Simulation summary

Formula; Space group; Functional; Remark; Result
Zr2CuPdAl2; C2/m; EAM (force field); -; "cell volume 208.3 Å³; number of formula units Z 2; volume per atom 17.36 Å³"
Sc6Mg2O; Fm-3m; r2SCAN; -; "volume of the conventional unit cell 752.8 Å³; number of formula units Z 4"
Hg2MgSe3; Cm, monoclinic; PBEsol; -; conventional cell volume (12 atoms) 335.9 Å³
MgSe2; Pnnm, orthorhombic; HISS+SOC; -; "conventional cell volume 138.0 Å³; number of atoms in the cell 6"
SbPbS2; P6_3/mmc, hexagonal; r2SCAN; -; "volume of the conventional unit cell 218.8 Å³; number of formula units Z 2"
alpha-TiNI; Pmmn, orthorhombic; r2SCAN; -; cell volume V (6 atoms) 130.0 Å³
InAg; P6/mmm, hexagonal; MS1; -; "unit cell volume 134.7 Å³; number of atoms in the cell 6; volume per atom 22.45 Å³"
IrWO4; Cmmm, orthorhombic; CHGNet 0.3.0 (machine-learned potential); doubtful: it relaxed to a cell whose proportions differ from the given one's by over 8%; "unit cell volume 138.7 Å³; number of atoms in the cell 12"
KCuAgBiCl6; R3; vdW-DF-cx; doubtful: it relaxed to a cell whose proportions differ from the given one's by over 8%; "volume of the conventional unit cell (hexagonal axes) 831.9 Å³; number of atoms in the cell 30"
Ga2Ag2LaSr; P-3m1, trigonal; HSE06; -; conventional cell volume (Z = 1) 153.2 Å³
rock-salt KBr; -; r2SCAN; -; "volume of the conventional unit cell (Z = 4) 288.8 Å³; volume per atom 36.10 Å³"
Na4Au2PSb; Amm2; HSE06; -; "volume of the conventional unit cell 383.6 Å³; number of formula units Z 2; volume per atom 23.98 Å³"
Re3Pb; P4mm; r2SCAN; -; "unit cell volume 72.02 Å³; number of formula units Z 1; volume per atom 18.01 Å³"
HfIn2Cl2Br4; C2/m, monoclinic; PBEsol; -; "volume of the conventional unit cell 533.4 Å³; number of formula units Z 2"
Nb2CaBaO6; Amm2, orthorhombic; PBE; -; unit cell volume (20 atoms) 271.8 Å³
Sn2Cu3Ni3; R-3m, rhombohedral; SevenNet-l3i5 (machine-learned potential); -; "cell volume (hexagonal axes, 24 atoms) 328.7 Å³; volume per atom 13.70 Å³"
TiCs2Se3; Cmcm, orthorhombic; AM05; -; "unit cell volume (Z = 4) 841.0 Å³; volume per atom 35.04 Å³"
IrBaGeO; P4/nmm, tetragonal; r²SCAN+rVV10; -; unit cell volume (Z = 2) 150.7 Å³
NbN; I4_1md, tetragonal; r2SCAN; -; "cell volume V (Z = 4) 86.95 Å³; volume per atom 10.87 Å³"
Mn4Nd6P4O7; P-4m2, tetragonal; r2SCAN; -; unit cell volume (Z = 1) 368.6 Å³
HfZrCl8; P2; r²SCAN+D3(BJ); -; "conventional cell volume 270.5 Å³; number of formula units Z 1"
Al6GaN3As4; C2/m, monoclinic; HSE06; -; volume of the unit cell (28 atoms) 434.3 Å³
In2MgTe4; I-4, tetragonal; r2SCAN; -; "unit cell volume 506.5 Å³; number of formula units Z 2"
BiCa3O6; R-3, rhombohedral; BLYP; -; "volume of the conventional unit cell (hexagonal axes) 479.0 Å³; number of formula units Z 3; volume per atom 15.97 Å³"
Na3PO4; Pnma, orthorhombic; MACE-MPA-0 (machine-learned potential); -; "unit cell volume 455.9 Å³; number of formula units Z 4"
AlInPd2Ti2; P-6m2, hexagonal; r2SCAN; -; unit-cell volume (6 atoms) 98.52 Å³
C12H12Cl2N2Zn; P2_1/m, monoclinic; r²SCAN+rVV10; -; "conventional cell volume 622.9 Å³; number of atoms in the cell 58"
Cu4Sc; I4/m, tetragonal; r2SCAN; -; "volume of the unit cell 132.4 Å³; number of atoms in the cell 10; volume per atom 13.24 Å³"
MoKBr4; Cmcm, orthorhombic; r²SCAN+rVV10; -; "volume of the unit cell 757.0 Å³; number of atoms in the cell 24"
NiIr2Ba; R-3m, rhombohedral; MS-B86bl; -; cell volume (hexagonal axes, 12 atoms) 274.8 Å³
Sc2YN3; Immm, orthorhombic; SevenNet-0 (machine-learned potential); -; "unit cell volume 151.7 Å³; number of atoms in the cell 12"
CsBH4; F-43m; SCAN+rVV10; -; volume of the conventional unit cell (24 atoms) 377.1 Å³